## melt-quenched amorphous Si₀.₄₁₈C₀.₅₈₂:H (9 at.% H, mass density 2.538 g cm⁻³)
r2SCAN+rVV10 results
remark: a learned potential made the glass
pressure: -6.0 GPa

## cubic niobium iron antimonide (110) on a tetragonal copper indium diselenide (110) substrate
r2SCAN+rVV10 with HSE06 band edges results
valence offset (film less substrate): 0.658 eV
conduction offset (film less substrate): 1.17 eV

## GaZn₃YLa₃ (#160)
r2SCAN+SOC results
remark: doubtful: it includes the strain energy of another functional's geometry
formation energy: -0.4 eV per atom

## Ir₃ZrMg₂ (#65)
r²SCAN results
formation energy: -0.7 eV per atom

## CrB-type YSi, Sn dopant on a Si site, site fraction 1/16
PBEsol results
substitution energy: 0.5 eV

## EuAsO₄ (#141)
r²SCAN results
magnetisation: 0.85 T

## Ga₂SrAs₂O₇ (#155)
r2SCAN + spin-orbit coupling results
valence spin splitting: 0.00 meV
conduction spin splitting: 5 meV

## Mn₄GeP (#62), (100) surface
r²SCAN results
work function: 3.8 eV

## Cd₂Ir (#225)
MACE-MPA-0 (machine-learned potential) results
remark: without LO-TO splitting
highest zone-center phonon frequency: 130 cm⁻¹

## Ag₈Cr (#139)
r²SCAN results
density of states within about 0.2 eV of the Fermi level: 0.271 states/eV per atom
spin polarisation near the Fermi level: -11.51 %
largest spin moment on one atom: 4.126 μB

## Mn₂SrCl₆ (#162)
r2SCAN + spin-orbit coupling results
magnetic anisotropy constant: -0.16 MJ/m³
magnetic anisotropy energy: -0.11 meV per magnetic atom

## VPbTlBr₆ (#149)
r2SCAN + spin-orbit coupling results
spin magnetisation: 0.08 T

## La3Pt3Ga8 (C2/m)
r²SCAN results
mean Bader basin volume (La): 21.0 Å³
mean Bader basin volume (Pt): 24.8 Å³
mean Bader basin volume (Ga): 17.1 Å³

## melt-quenched amorphous Si₀.₆₄B₀.₂₆La₀.₁Ox
r²SCAN results
remark: a learned potential made the glass
static dielectric constant: 5.250

## CuCo₄Zr (#216)
r²SCAN results
volume: 13 Å³ per atom

## NiPS₃ (#12)
r2SCAN+rVV10 results
net magnetic moment: 0.0 μB per atom